Computed values

DFT-r2SCAN predicts that TcSc3Na4O8 (R-3m) has a spacing between the uppermost valence band and the next one of like spin of 0.71 eV.
r2SCAN+rVV10 gives Cs2AsBrCl6 (Fm-3m) a distance to the convex hull of 71 meV atom⁻¹, an E_coh per atom of 2.73 eV per atom and a calculated density of 3.41 g/cc.
DFT-r2SCAN predicts that SnGaRh2Ca (P4/nmm) has a V/N of 19.7 Å³ per atom.
r2SCAN+rVV10 gives amorphous GeTeS (atomic ratio Ge:Te:S = 48:37:15) (remark: a learned potential made the glass; this method failed its lab check; its conductivities tend to be low) a vibrational thermal conductivity at 100 K in the Allen–Feldman model of 0.163 W/m·K, a vibrational thermal conductivity at 150 K in the Allen–Feldman model of 0.172 W/m·K, a vibrational thermal conductivity at 200 K in the Allen–Feldman model of 0.176 W/m·K, a vibrational thermal conductivity at 250 K in the Allen–Feldman model of 0.178 W/m·K, a vibrational thermal conductivity at 400 K in the Allen–Feldman model of 0.180 W/m·K and a vibrational thermal conductivity at 500 K in the Allen–Feldman model of 0.181 W/m·K.
DFT-HSE06 predicts that PbAg2TlF8 (P2/m) has a calculated VBM–CBM gap of 0.19 eV.
r2SCAN+U predicts that RuFeO4 (I41md) (at 300 K) has a κL,a of 14 W/m·K, a lattice contribution to the b-axis thermal conductivity of 14 W/m·K and a κL along c of 16 W/m·K.
DFT-r2SCAN predicts that the (100) surface of half-Heusler ScNiBi (F-43m) (ending in Ni over ScBi) has a workfunction of 3.47 eV.
r2SCAN+U gives LiInCr4O8 (F-43m) a net magnetization of 0.00 μ_B/atom.
DFT-r2SCAN predicts that an Al2GaCu3Se6(1 1 -2) slab (C2) (outermost layer 3 Se, subsurface 3 Al, 3 Se and Ga2Al, from the bulk band edges) has a surface IP of 5.31 eV.
DFT-r2SCAN predicts that TiNiIr (P63/mmc) has a reflectivity at 450 nm of 58 %, a reflectivity at 550 nm of 54 %, a reflectivity at 633 nm of 52 % and a reflectivity at 650 nm of 53 %.
DFT-r2SCAN predicts that V5CdRb4O15Cl (P4) has a highest longitudinal piezoelectric constant e of 0.54 C/m², a largest longitudinal piezoelectric charge coefficient of 26.1 pC/N, a largest shear piezoelectric strain coefficient of 23.2 pC/N, an absolute value of the hydrostatic piezoelectric charge coefficient of 17.1 pC/N, a max. longitudinal piezo voltage constant g of 352 mV m/N and a largest electromechanical coupling k_t² of 14.2 %.
DFT-PBEsol gives GaOsMn4 (C2/m) (remark: doubtful) a mean distance d_avg of the 12 nearest atoms from the Os site of 2.567 angstrom.